1. TlAgPbAs2S5 (P-1, No. 2), substitutional Li on the As site (Li_As): r²SCAN+rVV10, against HSE06's band edges acceptor level above the VBM 0.91 eV
2. Zn3BeSe4 (P-43m, No. 215), substitutional Sb on the Se site (Sb_Se): r²SCAN, against HSE06's band edges acceptor level above the VBM 1.30 eV, min(ET − EV, EC − ET) for the deepest defect level 1.30 eV
3. ordered Mg0.5Zn0.5Se (Pmc2_1, No. 26), substitutional Li on the Mg site (Li_Mg): r²SCAN, against HSE06's band edges acceptor level above the VBM 0.57 eV, min(ET − EV, EC − ET) for the deepest defect level 0.57 eV, acceptor-related emission peak energy 1.89 eV, classical carrier capture barrier ΔEb 1.81 eV
4. ZnBeS2 (R3m), Ag on Be's site: r²SCAN, against HSE06's band edges acceptor level above the VBM 0.93 eV, min(ET − EV, EC − ET) for the deepest defect level 0.93 eV
5. In2GaAlP4 (Pc, No. 7), substitutional Si on the P site (Si_P): r²SCAN+rVV10, against HSE06's band edges acceptor level above the VBM 0.18 eV, min(ET − EV, EC − ET) for the deepest defect level 0.18 eV, acceptor-related emission peak energy 2.03 eV, classical carrier capture barrier ΔEb 10.51 eV
6. BiW2Se4Br3 (P312), As on Se's site: r²SCAN+rVV10, against HSE06's band edges acceptor level above the VBM 0.22 eV, min(ET − EV, EC − ET) for the deepest defect level 0.22 eV, acceptor-related emission peak energy 1.48 eV, classical carrier capture barrier ΔEb 6.40 eV
7. ordered Ga0.5Al0.5Sb (R3m, No. 160), substitutional Hg on the Ga site (Hg_Ga): a hydrogen-like model (on r²SCAN's band mass) (remark: a hydrogen-like estimate) acceptor level above the VBM 0.03 eV, min(ET − EV, EC − ET) for the deepest defect level 0.03 eV